Simulation summary

We ran GGA-PBE on silicon(IV) oxide (SiO2) in C2, #5 and found that its total (electronic + ionic) dielectric constant is 3.5. When SiO2 (amorphous, fused quartz) is measured, the static permittivity is 3.78 (at 1 kHz).